WAg$_{2}$Se$_{4}$ (I$\bar{4}$2m)
functional: r2SCAN+rVV10 shifted to the HSE06 gap
computed onset above band gap: 0.43 eV
onset of direct absorption at 10 per μm: 2.19 eV
direct absorption at 589 nm: 0.39 per μm
efficiency of an ideal solar cell 0.5 μm thick by direct absorption: 15.6 %

MoCdSrBaO$_{6}$ (F$\bar{4}$3m)
functional: r2SCAN
lowest optical phonon at the zone centre (negative if imaginary): -154.7 cm⁻¹
mean electronic relative permittivity: 4.665
long-wavelength refractive index (mean over directions): 2.160
birefringence (extraordinary less ordinary index): 0.000

C$_{7}$H$_{11}$Cl$_{3}$O (P$\bar{1}$)
functional: r2SCAN+rVV10
nearest neighbours (C–H): 1.09 Å
nearest neighbours (C–O): 1.22 Å
nearest neighbours (C–Cl): 1.77 Å

In$_{3}$Pt$_{12}$Nb (P4/mmm)
functional: r2SCAN
plasma frequency: 2.80 eV
rms Fermi velocity: 2.96 ×10⁵ m/s
resistivity times mean free path: 20.7 ×10⁻¹⁶ Ω m²
lowest plasma frequency: 2.53 eV
highest plasma frequency: 2.92 eV
resistivity times mean free path along best axis: 18.8 ×10⁻¹⁶ Ω m²